Calculated properties

BiCuSr (space group P6̄m2, #187) by HSE → computed VBM–CBM gap 0.0 eV
Au (111) deposited on rutile-type SnO₂ (101) by r2SCAN+rVV10 (remark: this method failed a lab check: a work of adhesion's change between two substrates) → ideal work of separation 1.03 J m-2, effective work of adhesion min(W_sep, 2γ_metal) 1.03 J m-2, contact angle 99.3 deg
rock-salt DyAs, free carriers (electrons) by HSE → 300 K Seebeck coefficient when doped to 1e+18 carriers per cubic centimeter -6 μV/K, 300 K Seebeck coefficient when doped to 1e+19 carriers per cubic centimeter -6 μV/K, 300 K Seebeck coefficient when doped to 1e+20 carriers per cubic centimeter -7 μV/K, 300 K Seebeck coefficient when doped to 1e+21 carriers per cubic centimeter -13 μV/K
LaAgOS (space group P4bm) by r²SCAN → computed E_g of the non-polar reference phase 2.74 eV
Pd₂ZrY (space group Amm2, #38) by r²SCAN → CIE 1976 lightness 77, a* 0.00, b* value 7, CIELAB chroma C* 7
layered CoLiO₂, at 600 kelvin by r2SCAN+U → median group velocity of heat-carrying phonons along the direction of highest thermal conductivity 4.3 km/s, median τ of heat-carrying phonons along the κ_max direction 1.9 ps
AlSrLiF₆ (space group P2₁/c, #14) by r²SCAN → hole mass 19° off the c-axis 12 mₑ, b-axis hole mass m_h,b 24 mₑ
Cr₃NiAg₂Se₈ (space group R3̄m, #166) by r²SCAN → plasma energy 2.10 eV, √⟨v_F²⟩ 3.41 ×10⁵ m/s, ρ·λ 39.4 ×10⁻¹⁶ Ω m², lowest Drude plasma frequency 2.08 eV, max. plasma freq. 2.11 eV, best-axis ρλ 38.4 ×10⁻¹⁶ Ω m²